Simulation summary

C9H18B10 in P-1 | r2SCAN+rVV10 | conventional cell volume 655.6 Å³ | number of atoms in the cell 74
InSe in Pbca | r2SCAN+rVV10 | conventional cell volume (Z = 8) 428.3 Å³
Ga15CoSi16O48 in P31m | r2SCAN | conventional cell volume 912.8 Å³ | number of atoms in the cell 80
Bi6O5F8 in P1 | r2SCAN | conventional cell volume (19 atoms) 283.5 Å³